DFT results

GGA-PBEsol run on C40 tantalum digermanide finished: unit cell volume = 142.4 Å³, number of formula units Z = 3